Calculated properties

| Crystal | Symmetry | Method | Valence-band separation Ev1 − Ev2 within the VBM spin channel [eV] |
|---|---|---|---|
| Ag3RuO4 | P-1 | r²SCAN | 0.03 |
| KNaCuBr4 | P-1, no. 2 | r2SCAN+rVV10 | 0.00 |
| TlBaNpS4 | I4mm | r2SCAN+rVV10 | 0.39 |
| PbCl2-type europium dichloride | - | r2SCAN+rVV10 | 0.00 |